| Formula | Symmetry | System | Functional | Remark | Result | experimental value |
|---|---|---|---|---|---|---|
| Mo8Cr | I4/mmm | +2% biaxial strain in the (001) plane | PBEsol+SOC | - | density of states within about 0.2 eV of the Fermi level 0.673 states/eV per atom | - |
| MoNb | #65 | - | r2SCAN-L | - | density of states within about 0.2 eV of the Fermi level 0.666 states/eV per atom; mean Fermi velocity 7.203 10⁵ m/s; energy relative to the CsCl type structure 47.22 meV/atom | - |
| AlCuAg2Sc4 | #166 | - | vdW-DF3-opt2 | - | density of states within about 0.2 eV of the Fermi level 0.867 states/eV per atom | - |
| AuRuMn2Sb2 | #115 | +1% strain applied along the [110] axis | rMS-RPBEl | - | density of states within about 0.2 eV of the Fermi level 0.586 states/eV per atom; spin polarisation near the Fermi level 17.10 %; largest spin moment on one atom 3.966 μB; energy relative to the unstrained cell 0.418 meV/atom; uniaxial stress, positive in tension 0.740 GPa | - |
| dihafnium silicide | #140 | (001) in-plane biaxial strain of +2.4%, no out-of-plane cell relaxation | HSEsol | - | density of states within about 0.2 eV of the Fermi level 0.332 states/eV per atom; energy relative to the unstrained cell 23.24 meV/atom; mean in-plane stress, positive in tension 8.082 GPa | - |
| SnCuZr | #194 | - | rSCAN | - | density of states within about 0.2 eV of the Fermi level 0.359 states/eV per atom; energy relative to the P63mc structure 14.39 meV/atom | - |
| InNi2 | #227 | - | DFT-LDA | - | density of states within about 0.2 eV of the Fermi level 1.305 states/eV per atom | - |
| AlCo2La | #166 | in the LaPd2Al lattice | GGA-PBEsol | - | density of states within about 0.2 eV of the Fermi level 1.152 states/eV per atom; mean Fermi velocity 2.188 10⁵ m/s; spin polarisation near the Fermi level -31.31 %; largest spin moment on one atom 0.794 μB | - |
| GaRuMg | #47 | - | r2SCAN-L | - | density of states within about 0.2 eV of the Fermi level 0.570 states/eV per atom; mean Fermi velocity 4.672 10⁵ m/s | - |
| LaPb | I41/amd | (001) surface, 22.1 Å film | GGA-PBEsol | - | density of states within about 0.2 eV of the Fermi level 0.643 states/eV per atom | - |
| Zn3Ba2 | #164 | - | PBEsol+D3(BJ) | - | density of states within about 0.2 eV of the Fermi level 0.804 states/eV per atom | - |
| Ti2VSi3 | Amm2 | -0.5% biaxial strain in the (010) plane | AM05 | - | density of states within about 0.2 eV of the Fermi level 0.658 states/eV per atom; energy relative to the unstrained cell 0.477 meV/atom; mean in-plane stress, positive in tension -1.123 GPa | - |
| TiHfGe | #139 | - | HSE | - | density of states within about 0.2 eV of the Fermi level 0.731 states/eV per atom | - |
| VGeSi | #107 | - | WC | - | density of states within about 0.2 eV of the Fermi level 0.417 states/eV per atom; mean Fermi velocity 4.880 10⁵ m/s | - |
| Mn3Nb2Ge | #166 | - | r2SCAN+rVV10 | - | density of states within about 0.2 eV of the Fermi level 0.780 states/eV per atom; spin polarisation near the Fermi level -6.19 %; largest spin moment on one atom 2.139 μB | - |
| nickel monosilicide | #129 | - | OFR2 | - | density of states within about 0.2 eV of the Fermi level 0.281 states/eV per atom; mean Fermi velocity 5.758 10⁵ m/s | - |
| Fe2Ag2SeTe3 | #5 | - | HISS | not the ground state | density of states within about 0.2 eV of the Fermi level 0.227 states/eV per atom; spin polarisation near the Fermi level 99.58 %; largest spin moment on one atom 3.547 μB | - |
| 3R-tantalum diselenide | - | at 6 GPa | HISS | - | density of states within about 0.2 eV of the Fermi level 0.585 states/eV per atom; mean Fermi velocity 3.661 10⁵ m/s | - |
| Ga2CuZr | #123 | at 1.5 GPa | HSE | - | density of states within about 0.2 eV of the Fermi level 0.254 states/eV per atom; mean Fermi velocity 8.022 10⁵ m/s | - |
| Ag5Lu | #12 | - | GGA-PBEsol | - | density of states within about 0.2 eV of the Fermi level 0.376 states/eV per atom; shear modulus (Hill average) 28.38 GPa; Young's modulus (Hill average) 78.06 GPa; Poisson's ratio (Hill average) 0.375; longitudinal speed of sound in a polycrystal 3.594 km/s; transverse speed of sound in a polycrystal 1.607 km/s | - |
| Zn2Zr3Sc2 | #160 | - | HISS | doubtful: the average over energy may be far from the value at the Fermi level itself, and can even change the other way | density of states within about 0.2 eV of the Fermi level 0.305 states/eV per atom | - |
| CuSc3Mg3Ge2 | #189 | (10-10) slab, 6.0 Å thin film | GGA-PBEsol | - | density of states within about 0.2 eV of the Fermi level 0.548 states/eV per atom | - |
| Pd3Co | #123 | (001) in-plane biaxial strain of +2%, no out-of-plane cell relaxation | r²SCAN | - | density of states within about 0.2 eV of the Fermi level 0.945 states/eV per atom; mean Fermi velocity 3.671 10⁵ m/s; spin polarisation near the Fermi level -64.25 %; largest spin moment on one atom 2.291 μB; mean in-plane stress, positive in tension 7.015 GPa | unstrained Pd3Co (phase not stated): ordered moment 1.92 μB (for Co, neutron diffraction) |
| Ca3C | #67 | - | GGA-PBEsol | - | density of states within about 0.2 eV of the Fermi level 0.825 states/eV per atom | - |
| FeCaSi2 | #63 | at 10 GPa | BEEF-vdW | - | density of states within about 0.2 eV of the Fermi level 0.718 states/eV per atom; largest spin moment on one atom 0.121 μB | - |
| Au5Sn | R32 | - | r2SCAN+rVV10 | doubtful: the k-mesh, or the interpolation on it, may be too coarse | density of states within about 0.2 eV of the Fermi level 0.266 states/eV per atom | - |
| SnMnZn | #129 | - | TM | not the ground state | density of states within about 0.2 eV of the Fermi level 0.640 states/eV per atom; spin polarisation near the Fermi level -26.48 %; largest spin moment on one atom 3.236 μB | - |
| NbTi3N4 | Pmmm | on the lattice of HfTi3N4 | r²SCAN | - | density of states within about 0.2 eV of the Fermi level 0.417 states/eV per atom | - |
| Cr3N | #187 | - | GGA-PBEsol | - | density of states within about 0.2 eV of the Fermi level 1.368 states/eV per atom; mean Fermi velocity 1.914 10⁵ m/s; spin polarisation near the Fermi level -3.54 %; largest spin moment on one atom 0.223 μB | - |
| Pt2AgGa | P4/mmm | - | HISS+SOC | - | density of states within about 0.2 eV of the Fermi level 0.177 states/eV per atom; mean Fermi velocity 12.38 10⁵ m/s | - |
| PbAu | #194 | in the AuSn lattice | WC | - | density of states within about 0.2 eV of the Fermi level 0.301 states/eV per atom; mean Fermi velocity 12.79 10⁵ m/s | - |
| CoRb2F4 | #139 | (0 0 1) slab, 6.8 Å thin film | r²SCAN | - | density of states within about 0.2 eV of the Fermi level 0.624 states/eV per atom; spin polarisation near the Fermi level -100 %; largest spin moment on one atom 2.745 μB | - |